Within r2SCAN meta-GGA, V12RhAl3 (Pmmm) is found to have a resistivity times mean free path along worst axis of 18.1 ×10⁻¹⁶ Ω m². Ba8CaAu4 (C2/m) was studied in r2SCAN meta-GGA, where its resistivity times mean free path along worst axis equals 55.9 ×10⁻¹⁶ Ω m² and its spin polarisation of current equals -7 %. Within r2SCAN+rVV10, CuPtTe4 (P2/m) is found to have a resistivity times mean free path along worst axis of 32.6 ×10⁻¹⁶ Ω m².